First-principles data

Q: What does AFQMC on cohesion (against r2SCAN) give for ScB$_{3}$O$_{6}$ [C2]?
A: The correction by AFQMC to the cohesive energy is -0.09 eV per atom.

Q: What does AFQMC on cohesion (against r2SCAN) give for Li$_{2}$SrSiS$_{4}$ [I$\bar{4}$2m]?
A: The correction by AFQMC to the cohesive energy is 0.08 eV per atom.